DFT results

r²SCAN+rVV10 with HSE06 band edges gives a tetragonal PbTiO₃(210)/Nb₂Se₉(001) stack a valence-band edge of PbTiO₃ above that of Nb₂Se₉ of 0.02 eV and a conduction-band edge of PbTiO₃ above that of Nb₂Se₉ of 1.39 eV.
r²SCAN+rVV10 with HSE06 band edges gives a Ca₃PN(110)/NaTmS₂(101̄4) stack (remark: 4f levels left out) a valence-band edge of Ca₃PN above that of NaTmS₂ of 2.34 eV and a conduction-band edge of Ca₃PN above that of NaTmS₂ of 0.79 eV.
r²SCAN+rVV10 with HSE06 band edges predicts that P-43m Cu3VSe4(110) on P63/m Si3N4(10-10) has a valence-band edge of Cu₃VSe₄ above that of Si₃N₄ of 1.30 eV and a conduction-band edge of Cu₃VSe₄ above that of Si₃N₄ of -2.80 eV.
r²SCAN+rVV10 with HSE06 band edges gives a BaMg₂Bi₂(0001)/HfS₂(0001) stack a valence-band edge of BaMg₂Bi₂ above that of HfS₂ of 2.17 eV and a conduction-band edge of BaMg₂Bi₂ above that of HfS₂ of 0.893 eV.
r²SCAN+rVV10 with HSE06 band edges predicts that I-43d Bi4Si3O12(100) on P4/nmm SnO(001) has a valence-band edge of Bi₄Si₃O₁₂ above that of SnO of -2.92 eV.
r²SCAN+rVV10 with HSE06 band edges predicts that F-43m AlP(100) on P4/nmm WO3(001) has a valence-band edge of AlP above that of WO₃ of 1.68 eV and a conduction-band edge of AlP above that of WO₃ of 2.28 eV.
r²SCAN+rVV10 with HSE06 band edges predicts that a cubic CdS(100)/YCuO₂(112̄0) stack has a valence-band edge of CdS above that of YCuO₂ of 0.0343 eV and a conduction-band edge of CdS above that of YCuO₂ of -1.78 eV.
r²SCAN+rVV10 with HSE06 band edges predicts that an AlInN₂(100) [wurtzite (11-20)]/Si₃Ge(110) [diamond structure (100)] stack has a valence-band edge of AlInN₂ above that of Si₃Ge of -1.32 eV and a conduction-band edge of AlInN₂ above that of Si₃Ge of 0.366 eV.
r²SCAN+rVV10 with dielectric-dependent hybrid r²SCAN band edges predicts that a ZnSe(110)/GaAs(110) stack has a valence-band edge of ZnSe above that of GaAs of -1.16 eV. Experiment gives the interface of GaAs with ZnSe a valence band offset of 0.96 eV (in size, (110) face, ZnSe grown on GaAs (110) at 300 C, XPS).
r²SCAN+rVV10 with HSE06 band edges predicts that a ZnTe(100)/Cu₂ZnSiTe₄(001) stack has a valence-band edge of ZnTe above that of Cu₂ZnSiTe₄ of 0.244 eV and a conduction-band edge of ZnTe above that of Cu₂ZnSiTe₄ of 1.40 eV.